Simulation summary

r²SCAN gives platinum tantalum selenide (PtTa2Se7) (C2/m, No. 12) a unit cell volume of 947.2 Å³, a number of atoms in the cell of 40 and a volume per atom of 23.68 Å³.
WC predicts that zirconium titanium sulfide (ZrTiS4) (P-4m2, No. 115) has a unit cell volume of 113.3 Å³, a number of formula units Z of 1 and a volume per atom of 18.88 Å³.
r²SCAN gives NO2Ti6 (P-31m, No. 162) a unit cell volume of 109.0 Å³ and a number of atoms in the cell of 9.
GGA-PBEsol predicts that strontium zinc nitride (Sr2ZnN2) (I4/mmm, No. 139) has a unit cell volume (Z = 2) of 186.1 Å³.
MACE-MPA-0 (machine-learned potential) predicts that HfO2 (hafnium dioxide) (Pbca, No. 61) has a unit cell volume (Z = 8) of 281.8 Å³ and a volume per atom of 11.74 Å³.
GGA-PBEsol predicts that intermetallic SrLa2Cu6 (P6/mmm, No. 191) has a unit cell volume (Z = 1) of 181.8 Å³.
MACE-MPA-0 (machine-learned potential) gives Ru5Ir (R32) a unit cell volume (hexagonal axes) of 251.4 Å³ and a number of atoms in the cell of 18.
r²SCAN gives rock-salt lanthanum monotelluride (Fm-3m, No. 225) a unit cell volume (Z = 4) of 273.5 Å³.